First-principles data

## cubic AlPdY₄ [F4̄3m]
r2SCAN results
superconducting gap: 0.16 meV
gap spread: 14 %
London penetration depth: 150 nm
coherence length: 150 nm
Sommerfeld coefficient with phonon enhancement: 19 mJ/(K² mol of formula units)
states of both spins at Fermi level: 0.87 per eV per atom

## tetragonal PbTa₂ [I4/mmm]
LDA results
remark: without LO-TO splitting
highest zone-center phonon frequency: 166 cm-1